Simulation summary

formula & space group & case & method & remark & result \\
\hline
Nb-Ru compound Nb₃Ru & No. 223 & [111] axis strained by +1%, remaining dimensions unchanged & r²SCAN & - & mean distance to the nearest neighbour 2.653 Å; shortest distance from Nb to its first shell of neighbours 2.579 Å; longest distance from Nb to its first shell of neighbours 3.175 Å \\
B27 titanium monosilicide & - & (210) facet & r²SCAN & - & surface energy 1.59 J/m2 \\
Rb₂Tl₂Te₂S & No. 12 & - & r²SCAN+rVV10 & - & permittivity at 633 nm (ε1) 4.6; permittivity at 633 nm (ε2) 3.5 \\
calcium copper germanide Ca₃CuGe₃ & No. 12 & - & r²SCAN & - & unscreened plasma energy of free electrons 2.66 eV; least unscreened plasma energy over polarisations 1.72 eV; lowest plasmon 13.87 eV; sunlight absorbed by an opaque piece 57 %; daylight through a 10 nm film 26 %; width of hyperbolic range 0.22 eV \\
ScSb3Te6 & R-3m & holes & HSE06 + SOC & - & highest power factor over relaxation time (300 K) 19 ×10¹⁰ W/(m K² s); highest power factor over relaxation time (600 K) 31 ×10¹⁰ W/(m K² s); highest power factor over relaxation time (900 K) 36 ×10¹⁰ W/(m K² s) \\
Mn-Ni-Bi compound MnNi₂Bi & No. 11 & - & r²SCAN+rVV10 & - & computed band gap 0.00 eV \\
SnGe₂Si₃N₈ & No. 166 & phosphorus atom occupying a nitrogen lattice site (next to 1 Ge and 3 Si), 1 of 16 replaced & BLYP+D3(BJ) & - & computed widest gap near the Fermi level 0.476 eV; computed gap between filled and empty levels 0.476 eV \\
Mg-Zr-Ir compound Mg₂ZrIr₂ & No. 65 & - & r²SCAN & - & mean Bader basin volume (Mg) 10.5 Å³; mean Bader basin volume (Zr) 11.7 Å³; mean Bader basin volume (Ir) 30.1 Å³ \\
Mg2Ir5ZnB2 & P4/mbm & - & r²SCAN & - & colour CIELAB (L*) 71; colour CIELAB (a*) 7; colour CIELAB (b*) -3; colour CIELAB (C*) 7 \\
barium neptunium tin sulfide Ba₂NpSnS₆ & No. 14 & Sn-119 Mossbauer data & r²SCAN+rVV10 & - & isomer shift against CaSnO3 or SnO2 (Sn) 1.10 mm/s; quadrupole splitting (Sn) -0.10 mm/s; field gradient Vzz (Sn) 1.05 ×10²¹ V/m²; field gradient's asymmetry (Sn) 0.96 \\
V(110) in contact with Sr-terminated SrZrO₃(101) & - & - & r²SCAN+rVV10 & this method failed a lab check: a work of adhesion's change between two substrates & work of separation 1.48 J/m²; work of adhesion (at most twice the metal's surface energy) 1.48 J/m²; contact angle 120 degrees \\
Pd4Pt3Sn & C2/m & - & r²SCAN & - & bulk modulus 207 GPa \\
thallium copper mercury bromide Tl₂CuHgBr₆ & No. 12 & - & r²SCAN+rVV10 shifted to the HSE06 gap & - & computed onset above band gap 0.04 eV; onset of direct absorption at 10 per μm 1.99 eV; efficiency of an ideal solar cell 0.5 μm thick by direct absorption 20.0 % \\
Ca-Rh-Bi compound CaRhBi₃ & No. 38 & - & r²SCAN+rVV10 & - & mean Bader basin volume (Ca) 15.1 Å³; mean Bader basin volume (Rh) 21.9 Å³; mean Bader basin volume (Bi) 33.2 Å³ \\
I-42d ZnSiAs2(110) on Fm-3m Mg2Si(110) & - & - & r²SCAN+rVV10 with HSE06 band edges & - & valence offset (film less substrate) -0.38 eV; conduction offset (film less substrate) 0.77 eV \\
Mn3Ir & Cmcm & - & r²SCAN & - & resistivity times mean free path along worst axis 29.5 ×10⁻¹⁶ Ω m²; spin polarisation of current -45 % \\
C26H34O8 & P1 & - & r²SCAN+rVV10 & - & computed least direct gap 3.14 eV \\
scandium gallium tin carbide Sc₄GaSnC₂ & No. 187 & - & r²SCAN & - & colour CIELAB (L*) 77; colour CIELAB (a*) -2; colour CIELAB (b*) 12; colour CIELAB (C*) 12 \\
YPoBr & Pmmn & - & r²SCAN shifted to the HSE06 gap + SOC & - & refractive index at long wavelengths 2.58; electronic permittivity 6.67; refractive index at 589 nm 3.30; birefringence at long wavelengths 0.499; birefringence at 589 nm 1.205; onset of direct absorption at 1 per μm 1.93 eV \\
beryllium lead zinc telluride Be₂PbZnTe₄ & No. 156 & - & r²SCAN & - & computed smallest direct gap 1.314 eV \\
Al₂CS & No. 115 & - & r²SCAN & - & volume 15.2 Å³/atom \\
Cr-Pt-Au compound CrPt₄Au₃ & No. 139 & - & GGA-PBEsol & - & lattice constant a 3.958 Å; lattice constant c 15.77 Å; density 19.12 g/cm³; mean distance to the nearest neighbour 2.748 Å \\
calcium lanthanum platinum oxide CaLa₂PtO₆ & No. 14 & holes in the valence band & HSE06 + SOC & The holes are so heavy that they may hop rather than move in bands, which the calculation assumes & Seebeck coefficient at 300 K (doping 1e+18 per cm³) 691 μV/K; Seebeck coefficient at 300 K (doping 1e+19 per cm³) 493 μV/K; Seebeck coefficient at 300 K (doping 1e+20 per cm³) 299 μV/K; Seebeck coefficient at 300 K (doping 1e+21 per cm³) 127 μV/K \\
Mn2Co4Al3In3 & I4/mmm & - & GGA-PBEsol & - & bulk modulus 142 GPa \\